Calculated properties

Compound & Space group & Case & Functional & Result \\
\hline
NbRuTe4 & Pmn21 & - & r2SCAN+rVV10 & states at the Fermi level 0.47 per eV per atom \\
VSi$_{2}$C$_{3}$ & Cmc2$_{1}$ & Cmc21-type order, 33% pairs of dissimilar atoms & SevenNet-l3i5 (machine-learned potential) & energy relative to the Cmc21 order with 44% unlike pairs -51.06 meV/atom \\